Computed values

Crystal; Space group; Theory; min. wavelength for anomalous dispersion (negative β_2) in a waveguide [nm]
alpha-quartz germanium(IV) oxide; #154; MPB, on r2SCAN with the gap of HSE06; 683